Calculated properties

With r²SCAN, we obtain for Pt₂Si₂Zn (C2/m) a density of states at the Fermi energy including spin-orbit interaction of 0.27 per eV per atom and a cohesive energy with SOC of 4.73 eV atom⁻¹. Calculations on As₃BIn₄Sb₂ (R3m) with GGA-PBEsol yield a calculated E_gap of 0.00 eV. Calculations on Ba₂CsI₅ (Immm) with r2SCAN+rVV10 yield an electron density-of-states effective mass of 0.76 m₀, a NC (300 K) of 1.7e+19 cm⁻³, a splitting between the lowest and second-lowest conduction bands of 0.37 eV, an effective mass of holes of 8.6 m₀, a density-of-states mass md* for holes of 8.8 m₀ and a valence-band effective DOS at 300 K of 6.5e+20 cm⁻³. With r2SCAN+rVV10, we obtain for Ag₃S₄Ta (P4̄3m) a distance to the convex hull of 34 meV per atom, an atomization energy per atom of 4.28 eV atom⁻¹, a volumetric mass density of 4.83 g/cm^3 and a ΔEf with SOC of -0.512 eV atom⁻¹. Calculations on Y2RhIr3Si4 (P-4m2) with r²SCAN yield a Bader volume averaged over Y sites of 14.3 Å3, a Bader volume averaged over Rh sites of 18.8 Å3, a Bader volume averaged over Ir sites of 24.8 Å3 and a Bader volume averaged over Si sites of 10.9 Å3. Calculations on Br₃InTl₂ (R3̄c) with r2SCAN+rVV10 yield a distance to the convex hull of 56 meV per atom, an atomization energy per atom of 2.79 eV atom⁻¹, a volumetric mass density of 5.98 g/cm^3 and a ΔEf with SOC of -0.768 eV atom⁻¹. In the lab, TlBr (Pm-3m) shows a shear modulus of 8.9 GPa, a Young's modulus of 24 GPa, a Poisson's ratio of 0.32, a C11 of 37.6 GPa (cubic, single crystal, 298 K) and a C12 of 15 GPa (CsCl type). Calculations on CsCl-type TlBr (Pm-3m) with GGA-PBE yield an effective isotropic shear modulus μ of 7.49 GPa, a polycrystalline Young's modulus E of 20.0 GPa, a Poisson's ratio of a randomly oriented polycrystal of 0.332, a c11 of 35.8 GPa, a c12 of 11.8 GPa and a c13 of 11.8 GPa. With r²SCAN, we obtain for As₂Au₂Ba (C2/m) a real permittivity ε′ at 633 nm of 6.9 and an Im(ε) at 633 nm of 9.7. Calculations on Ag₂F₄Zn (Pbam) with r²SCAN yield an αe of 2.93, an electron polaron binding energy of 106 meV, a polaronic electron mass of 0.87 m₀ and a mean energy of the longitudinal polar phonons of 35 meV. With r²SCAN, we obtain for the FO₄Rb₃ (100) surface (I4/mmm) (t_film = 10.1 Å) a surface energy of 0.33 J/m^2. With r2SCAN+U, we obtain for F₆PuTl₂ (Immm) a formation energy of -3.05 eV atom⁻¹. With r2SCAN+U, we obtain for F₆Ge₂Mn (P2₁/c) a bulk modulus of 14 GPa. With SCAN, we obtain for AgS₂V (R3m) (in the unit cell of NaVS₂) a maximum site-projected spin moment of 1.850 Bohr magnetons. Calculations on orthorhombic BaTiO₃ (010) grown on orthorhombic Sr₂PdO₃ (001) with r2SCAN+rVV10 yield an interfacial work of separation of 0.726 J/m^2, a d_min (film–substrate) of 2.40 Å and an interface dipole (ID) of 0.918 eV. Calculations on calcium-site lanthanum (La(Ca)) in calcium selenogallate (CaGa₂Se₄) (I422) with r2SCAN+rVV10 with HSE06 band edges (remark: further charges may be stable) yield a charge-state transition level (−/+) referenced to the VBM of 2.47 eV and a charge-state transition level (−/+) under the CBM of 0.15 eV. Calculations on CaLa2B10O19 (C2) with r²SCAN yield a Bader volume averaged over Ca sites of 12.0 Å3, a Bader volume averaged over La sites of 18.0 Å3, a Bader volume averaged over B sites of 1.3 Å3 and a Bader volume averaged over O sites of 14.0 Å3. Calculations on SeTe₂ (P6₃mc) with r2SCAN+rVV10 yield a highest phonon frequency ω_max of 204 cm^-1, an average phonon wavenumber of 97 cm^-1, a θD (from mean phonon frequency) of 187 K, a largest phonon band gap of 0 cm^-1, a zero-point energy correction of 18.1 meV per atom and a constant-volume specific heat (Cv, 298 K) of 0.219 kJ/(kg K). With GGA-PBEsol, we obtain for Ca₂Ga₃Mg (R3̄m) a volume per atom of 21.3 Å^3/atom. Calculations on AsLa₄SnTe₂ (P2/m) with r2SCAN+rVV10 yield a real permittivity ε′ at 633 nm of 6.7 and an Im(ε) at 633 nm of 6.7. With SCAN+rVV10, we obtain for TaPdGe (P-6m2) a formation energy of -0.38 eV atom⁻¹. With r2SCAN+rVV10, we obtain for AgInZrSe3 (P21/m) a 4p orbital population per Se atom (occupied states) of 4.6 and an occupied Se 4p band centre relative to the VBM of -3.20 eV. Calculations on niobium diphosphide (NbP₂) (C2/m) with PET-OMat-S (machine-learned potential) yield a volume per atom of 16.3 Å^3/atom. Calculations on O on As's site in CuPt-ordered Ga2AsP (R3m) (in the growth that favours it most) with r2SCAN with HSE06 band edges (remark: further charges may be stable) yield a ΔEf(q = +1) with the Fermi energy at the VBM of 1.44 eV, a ΔEf(q = 0) with the Fermi energy at the VBM of 2.53 eV, a ΔEf(q = -1) with the Fermi energy at the VBM of 3.47 eV, a ΔEf(q = -2) with the Fermi energy at the VBM of 5.59 eV and a ΔEf(q = -3) with the Fermi energy at the VBM of 7.33 eV. Calculations on ZrNiSb (P63mc) with GGA-PBEsol yield a lowest zone-center optical phonon frequency (negative if imaginary) of 115.2 cm^-1, an e-ph resistivity at 300 K (I ∥ ab) of 113.5 micro-ohm cm, a c-axis ρe-ph at 300 K of 18.75 micro-ohm cm, a total EPC strength λ of 0.255 and a conduction-electron mean free path at 300 K of 6.380 nm. With r²SCAN, we obtain for Fe₅₉B₃₂Co₉ metallic glass (remark: a learned potential made the glass) a harmonic cV at 500 K of 0.549 kJ/(kg K) and a harmonic cV at 600 K of 0.562 kJ/(kg K). Calculations on C₈H₁₄O₆ (P2₁) with r2SCAN+rVV10 yield a b-axis hole effective mass of 3.1 m₀, a hole effective mass at 4° from [101] of 3.9 m₀ and a hole effective mass at 22° from the a axis of 20 m₀. Calculations on RhSc₄Zn₃ (P4/mmm) with r²SCAN yield a bare plasma frequency ωpl of 4.62 eV, an rms band velocity at the Fermi level of 4.71 ×10⁵ m/s, an electrical resistivity times electron MFP of 11.6 ×10⁻¹⁶ Ω m², a lowest Drude plasma frequency of 4.16 eV, a maximum plasma energy ħω_p of 4.84 eV and a resistivity–mean free path product along the best axis of 10.8 ×10⁻¹⁶ Ω m². With r2SCAN+U, we obtain for BiMnO₆Sb (P3̄1c) a distance to the convex hull of 0.0 meV per atom, a volumetric mass density of 7.02 g/cm^3 and a ΔEf with SOC of -1.630 eV atom⁻¹. Calculations on Ag₃Au₃O₄ (R3̄m) with r²SCAN yield a volume per atom of 16.5 Å^3/atom. Calculations on MnGaSn (I4/mmm) with r²SCAN yield a per cent change in a-axis length for a unit-cell volume change of 1 per cent of 0.39 and a % change in c per 1% change in cell volume of 0.22. With r²SCAN, we obtain for La₂NiSr (C2/m) a net magnetization of 0.00 μB/atom. With r2SCAN+U, we obtain for CaCu₂O₈V₂ (P2₁/c) a calculated minimum direct band gap of 2.00 eV.